Q: What does r2SCAN give for crystalline ScWN2 on amorphous ZrO2 with 4.5 O/nm² between them (remark: a learned potential made the glass; this method failed its lab check)?
A: The effective work function (EWF) is 4.510 eV.

Q: What does r2SCAN give for Pt3La on amorphous HfO2 (remark: a learned potential made the glass; this method failed a lab check: effective work function on HfO₂)?
A: The effective work function (EWF) is 4.081 eV.